{"formula": "Li2Ti2Ir2GaSi", "sg": "P-4m2", "xc": "r2SCAN meta-GGA", "magnetisation [T]": 0.031, "spin polarisation at Fermi level [%]": -12}
{"formula": "CaYMn2O6", "sg": "Pmn2_1, orthorhombic", "xc": "r2SCAN+U", "magnetisation [T]": 0.76, "spin polarisation at Fermi level [%]": 100}
{"formula": "Li2CaEuF8", "sg": "I-4, tetragonal", "xc": "r2SCAN meta-GGA", "magnetisation [T]": 0.40}
{"formula": "Fe14CoGe", "sg": "Cmmm, orthorhombic", "xc": "r2SCAN meta-GGA", "magnetisation [T]": 2.39, "spin polarisation at Fermi level [%]": -39}
{"formula": "CrMnPt14", "sg": "P4/mmm, tetragonal", "xc": "r2SCAN meta-GGA", "magnetisation [T]": 0.11, "spin polarisation at Fermi level [%]": -11}
{"formula": "CeS4Cl4", "sg": "P-1", "xc": "r2SCAN+rVV10", "magnetisation [T]": 0.023, "spin polarisation at Fermi level [%]": 67}
{"formula": "TlAuUTe3", "sg": "P2_1/m, monoclinic", "xc": "r2SCAN+rVV10", "magnetisation [T]": 0.12, "spin polarisation at Fermi level [%]": 74}
{"formula": "CuCr5S8", "sg": "F-43m, cubic", "xc": "r2SCAN meta-GGA", "magnetisation [T]": 0.71, "spin polarisation at Fermi level [%]": 100}